First-principles data

Dy4TiS6 (C2/m, no. 12) by DFT-r2SCAN -> photon-energy span of the optically clear window above the lowest-lying plasmon mode 0.00 eV, hyperbolic bandwidth 0.00 eV, chroma 39, CIELAB L* 54, a* value 23, color coordinate b* 31
CaRh6SiP3 (P-6m2, no. 187) by DFT-r2SCAN -> formation enthalpy -1.0 eV/atom
R8 Si by DFT (LDA) -> G_Hill 68.26 GPa, aggregate Young's modulus Y (VRH) 163.3 GPa, C11 194.1 GPa, C12 43.85 GPa, C13 44.89 GPa, C33 155.1 GPa [measured: Si (Fd-3m): shear modulus 68.1 GPa (Voigt average of single-crystal constants), Young's modulus 169 GPa (single crystal, bulk crystal)]
Ba3HfZr2O9 (Cmmm) by DFT (LDA) (remark: doubtful) -> hole effective mass (harmonic mean over directions) 1.158 m0
LuPtSn (Pnma, no. 62), element: Sn by PBEsol, harmonic -> PBEsol rms displacement of Sn along one axis at 298 K 0.085 Å
ScAlN2 (R3m) by PBEsol on HSE06 bands + SOC -> 300 K electron mobility averaged over x, y and z 33.95 cm² V⁻¹ s⁻¹, μ_e,ab (300 K) 25.82 cm² V⁻¹ s⁻¹, electron mobility (∥ c, 300 K) 50.20 cm² V⁻¹ s⁻¹, electron mobility parallel to the applied stress at 300 K 25.82 cm² V⁻¹ s⁻¹, electron mobility μ_e at 300 K averaged over directions normal to the stress axis 38.01 cm² V⁻¹ s⁻¹
MnTi2SnO6 (R3, no. 146), under biaxial strain of +1% in the (0001) plane by DFT-PBEsol -> net magnetic moment μ 0.5 μB per atom
fluorite-type PtAl2 (Fm-3m, no. 225), at a pressure of 4.5 GPa by DFT (LDA) -> DOS within ~0.2 eV of E_F 0.380 states/eV per atom, ⟨v_F⟩ 10.07 10⁵ m/s